Calculated properties

With r2SCAN+rVV10 and r2SCAN, we obtain for NH4NaPO3F·H2O (Pc) a main Raman peak position of 999 cm⁻¹, a percent of the area under the Raman spectrum due to the strongest band of 10, a differential Raman cross section per unit volume of the strongest line of 24 ×10⁻⁹ per cm per sr, a Raman scattering efficiency dS/dΩ summed over all modes of 230 ×10⁻⁹ per cm per sr and a directionally averaged high-frequency permittivity of 2.19.

With r2SCAN meta-GGA, we obtain for rubidium difluoroiodate (Pca2₁) a main Raman peak position of 812 cm⁻¹, a percent of the area under the Raman spectrum due to the strongest band of 25, a differential Raman cross section per unit volume of the strongest line of 230 ×10⁻⁹ per cm per sr, a Raman scattering efficiency dS/dΩ summed over all modes of 900 ×10⁻⁹ per cm per sr and a directionally averaged high-frequency permittivity of 2.56.